First-principles data

orthorhombic ordered GaP0.5Sb0.5 in Pmc21 by HSE06 => calculated E_gap 0.85 eV
Ba11InAs9 in Iba2 by HSE06 => calculated E_gap 1.50 eV
chalcopyrite silver indium sulfide, with r2SCAN cell and atomic positions by CAM-B3LYP => calculated E_gap 4.06 eV [lab value: band gap 1.87 eV (chalcopyrite, direct)]
monoclinic CsNb4O10 in Cm by r²SCAN => calculated E_gap 0.00 eV
monoclinic RbPuI6 in C2/m by HSE06 => calculated E_gap 0.17 eV
monoclinic Cu2CdSnSe3Te in Cm, under biaxial strain of -1.5% in the (010) plane, other dimensions fixed by HSE06 => calculated E_gap 0.75 eV
tetragonal SrCuMg30O32 in P4/mmm by HSE06 => calculated E_gap 3.96 eV
tetragonal CeCoIrGe2 in I-4m2 by GGA-PBEsol => calculated E_gap 0.00 eV